Calculated properties

compound, space group, system, functional, remark, mean electron effective mass [m_e]
triclinic C10H22 (decane), P-1, at 1.5 GPa, non-SCC DFTB+LJ (tight binding), doubtful, 7.81
rhombohedral CaSrSe2, R-3m, -, r2SCAN+rVV10, -, 0.40
Cs2ZrIBr5, I4mm, -, r2SCAN+rVV10, -, 1.80
monoclinic SnHg2F8, C2/m, -, r²SCAN, -, 0.43
triclinic NaPrSe2O8, P-1, -, r²SCAN, -, 0.61
cubic MnSrCs2I6, Fm-3m, -, HSEsol, -, 0.28
triclinic C16H17IO3, P-1, -, r2SCAN+rVV10, -, 6.10
TlCu(SO4)(OH), P21/m, -, r2SCAN+rVV10, -, 34.00